Q: What does r2SCAN+rVV10 give for the calcium indium iodide CaIn2I8 in C2/m?
A: The calcium electric field gradient (Vzz) is 0.51 ×10²¹ V/m², the electric field gradient asymmetry η at the calcium nucleus is 0.37, the magnitude of the Ca quadrupole coupling constant is 0.500 MHz, the frequency of the uppermost Ca NQR line is 0.106 MHz, the indium electric field gradient (Vzz) is -5.05 ×10²¹ V/m² and the electric field gradient asymmetry η at the indium nucleus is 0.73.